r2SCAN with HSE06's shift gives a-In0.66Sn0.2Mg0.14O1.53 (remark: a learned potential made the glass) a refractive index at 633 nm of 2.095.
DFT-r2SCAN predicts that Lu4Te5 (space group P-1, no. 2) has a ρ of 8.23 g/cm3, a signed distance to the hull of all other phases (positive above) of -2 meV atom⁻¹, a cohesive energy of 4.65 eV per atom and a DOS at the Fermi level of 0.35 per eV per atom.